Simulation summary

intermetallic CaAcZn2 (No. 225)
functional: r²SCAN
wavelength (dip in reflectance): 670 nm
reflectance (dip in reflectance): 57 %